Calculated properties

LiAuO2 in Cmcm, no. 63 / SevenNet-0 (machine-learned potential) / volume of the conventional unit cell 200.5 Å³ / number of formula units Z 4
CaPd6AgN in F-43m, no. 216 / r²SCAN / unit cell volume (Z = 4) 546.8 Å³
zirconium diphosphide in Pnma, no. 62 / GGA-PBEsol / conventional cell volume 194.6 Å³ / number of atoms in the cell 12
AgIn2AsSe2 in I-4m2, no. 119 / r²SCAN / conventional cell volume (Z = 2) 339.0 Å³
D023-ZrGa3 in I4/mmm / GGA-PBEsol / cell volume V (Z = 4) 267.4 Å³ / volume per atom 16.72 Å³
ThCuZnGe2 in I-4m2, no. 119 / r²SCAN / unit cell volume (10 atoms) 184.1 Å³
indium germanate in Fd-3m, no. 227 / HSE06 / unit-cell volume 917.8 Å³ / number of atoms in the cell 88
SrAu2O4 in I41/a, no. 88 / r2SCAN+D3(BJ) / cell volume 387.9 Å³ / number of atoms in the cell 28
Ta4AlC3 MAX phase / GGA-PBE / cell volume V 205.8 Å³ / number of formula units Z 2 / volume per atom 12.86 Å³
SnGe2Se3 in I4/mmm, no. 139 / SevenNet-l3i5 (machine-learned potential) / unit cell volume 295.7 Å³ / number of atoms in the cell 12
TiRh7 in Fm-3m, no. 225 / optB88-vdW / conventional cell volume (Z = 4) 457.2 Å³
Na2BiAuO4 in C2/m, no. 12 / r²SCAN / cell volume V (Z = 2) 241.4 Å³ / volume per atom 15.09 Å³
Mn6CuZnN2 in P4/mmm, no. 123 / SevenNet-0 (machine-learned potential) / unit cell volume (Z = 1) 110.7 Å³
MgY2Zn2Cd2 in P-1, no. 2 / r²SCAN / unit cell volume (7 atoms) 154.4 Å³
VGa in P21/m, no. 11 / r²SCAN / cell volume V 57.60 Å³ / number of atoms in the cell 4
Li4NpO5 in I4/m / r2SCAN+rVV10 / unit cell volume (Z = 2) 192.8 Å³ / volume per atom 9.640 Å³